DFT results

YNbGe (I4/mmm, #139) by BEEF-vdW -> unit cell volume 254.5 Å³, number of formula units Z 4, volume per atom 21.21 Å³